{"formula": "pyrochlore lutetium dititanate", "case": "compare: structure", "xc": "LDA against the same structure relaxed again", "energy in LDA above the lower structure in its try's report [meV per atom]": -28}